| crystal | symmetry | case | theory | remark | result | experimental value |
|---|---|---|---|---|---|---|
| NbNiRu₂ | P4/mmm | - | hybrid DFT (HSE06) | - | density of states within about 0.2 eV of the Fermi energy 0.529 states/eV per atom; average Fermi velocity 6.291 10⁵ m/s; VRH shear modulus G 144.8 GPa; Young's modulus (Voigt–Reuss–Hill average) 370.9 GPa; second-order elastic constant C11 438.7 GPa; second-order elastic constant C12 164.5 GPa | - |
| CrO₃ | Ama2 | - | hybrid DFT (HSE06) | - | high-frequency dielectric constant ε∞ 3.78; refraction index 1.94; optical anisotropy Δn 0.383; reflectance in the transparent region below the gap 0.103; electronic polarisability 6.30 Å³ per formula unit | CrO3 (Ama2): refractive index 1.874 (film, at 564 nm) |
| S₈Sn₃Te | R-3m | CB electrons | r2SCAN + spin-orbit coupling | The undoped crystal's own electrons and holes change the coefficient by 10 μV/K or more up to 10¹⁸ per cm³ at 600 K and up to 10¹⁹ at 900 K, and the second set's often at heavier doping and lower temperature too. Those values hang on the gap, and on giving electrons and holes the same relaxation time. r2SCAN usually makes a gap too narrow. HSE06 gives these bands a gap of 0.96 eV | 900 K Seebeck coefficient when doped to 1e+18 carriers per cubic centimeter -138 uV/K; 900 K Seebeck coefficient when doped to 1e+19 carriers per cubic centimeter -272 uV/K; 900 K Seebeck coefficient when doped to 1e+20 carriers per cubic centimeter -207 uV/K; 900 K Seebeck coefficient when doped to 1e+21 carriers per cubic centimeter -74 uV/K | - |
| RbLuSe₂ (11-20) [R-3m]/MoTe₂ (0001) [P6₃/mmc], coincidence cell 2 | - | - | r2SCAN+rVV10 with HSE06 band edges | - | valence band discontinuity ΔEv (positive if higher in the film) -0.00484 eV; conduction band discontinuity ΔEc (positive if higher in the film) 1.44 eV | - |